Compound, Space group, Case, Theory, Result
Hf3Pd2ZnAl3, P-62m, -, DFT-r2SCAN, occupation n_3p per Al atom 2.6; band center ε_3p − E_F of occupied Al states -3.48 eV
cubic TiCoCuIn, F4̄3m, -, DFT-r2SCAN, largest sphere-integrated spin magnetic moment 1.56 Bohr magnetons
tetragonal BeHgPbSe₄, I4̄, -, PET-OMAD-S (machine-learned potential), Voigt–Reuss–Hill shear modulus 16.20 GPa; E_VRH 41.98 GPa; second-order elastic constant C11 46.68 GPa; second-order elastic constant C12 21.59 GPa; second-order elastic constant C13 31.34 GPa; second-order elastic constant C33 50.07 GPa
orthorhombic MnFeGa₂, Pmmm, (001) surface plane, DFT-r2SCAN, surface energy per unit area 1.47 J/m^2